| crystal | space group | method | result |
|---|---|---|---|
| distorted trirutile Ta2CrO6 | - | r2SCAN+U | volume of the unit cell (18 atoms) 209.2 Å³ |
| cubic indium oxide (In2O) | Pn-3m, cubic | GGA-PBE | volume of the unit cell 139.4 Å³; number of formula units Z 2 |
| rhombohedral InMgCaNaBr6 | R3, rhombohedral | GGA-PBEsol | volume of the unit cell (hexagonal axes, 30 atoms) 901.5 Å³ |
| rhombohedral lanthanum yttrium oxide (La3YO6) | R-3, rhombohedral | r²SCAN | volume of the unit cell (hexagonal axes, Z = 6) 1051 Å³ |
| tetragonal InBP2 | P-4m2, tetragonal | PET-MAD-S 1.6 (machine-learned potential) | volume of the unit cell 142.2 Å³; number of formula units Z 2; volume per atom 17.77 Å³ |
| trigonal Al3Ga3As5N | P31m, trigonal | PET-OMAD-S (machine-learned potential) | volume of the unit cell (Z = 1) 241.2 Å³ |
| orthorhombic gold silicide (AuSi4) | Ccce, orthorhombic | PET-OMat-S (machine-learned potential) | volume of the unit cell (Z = 4) 328.9 Å³ |
| TlI-type SnS | - | rev-vdW-DF2 | volume of the unit cell 193.3 Å³; number of formula units Z 4; volume per atom 24.16 Å³ |
| tetragonal PbCs2Cl2Br2 | I4/mmm, tetragonal | GGA-PBEsol | volume of the unit cell (Z = 2) 558.0 Å³ |
| MgMn2Ni9 | P4/mmm | r²SCAN | volume of the unit cell 136.0 Å³; number of formula units Z 1 |
| Mo | - | r²SCAN | volume of the unit cell (2 atoms) 31.28 Å³; volume per atom 15.64 Å³ |
| Y2TeS | R-3m | r2SCAN+rVV10+SOC | volume of the unit cell (hexagonal axes) 297.2 Å³; number of formula units Z 3 |
| alpha-cristobalite SiO2 | P41212, tetragonal | r²SCAN | volume of the unit cell 171.9 Å³; number of atoms in the cell 12 |
| hexagonal intermetallic BaSn3 | P63/mmc, hexagonal | r²SCAN | volume of the unit cell (8 atoms) 258.4 Å³ |
| trigonal potassium mercury chromium fluoride (KHgCrF6) | P-31c, trigonal | r2SCAN+U | volume of the unit cell (18 atoms) 301.9 Å³ |
| monoclinic Hg4SSe3 | Pm, monoclinic | HISS | volume of the unit cell 223.4 Å³; number of formula units Z 1 |
| monoclinic yttrium gallium aluminum nitride (Y2GaAlN4) | P2/m, monoclinic | MACE-MPA-0+D3(BJ) (machine-learned potential) | volume of the unit cell 92.08 Å³; number of formula units Z 1 |
| HgP2 | Pna21 | HISS | volume of the unit cell (12 atoms) 271.1 Å³ |
| trigonal Ta2BCl2 | P-3m1, trigonal | r2SCAN+rVV10 | volume of the unit cell 85.65 Å³; number of atoms in the cell 5 |
| rhombohedral Ga2NAs | R3m, rhombohedral | GGA-PBE | volume of the unit cell (hexagonal axes) 216.8 Å³; number of atoms in the cell 12; volume per atom 18.07 Å³ |
| hexagonal calcium zinc silicide (CaZnSi) | P63/mmc, hexagonal | r²SCAN | volume of the unit cell 126.2 Å³; number of atoms in the cell 6 |
| 1T-HfSe2 | P-3m1, trigonal | PBE+D3(BJ) | volume of the unit cell (3 atoms) 72.64 Å³ |
| rhombohedral Al2Ga2B3As7 | R3m, rhombohedral | PET-OMAD-S (machine-learned potential) | volume of the unit cell (hexagonal axes, Z = 3) 785.3 Å³ |
| ScTiGa4 | I-4m2 | r²SCAN | volume of the unit cell 395.8 Å³; number of atoms in the cell 24; volume per atom 16.49 Å³ |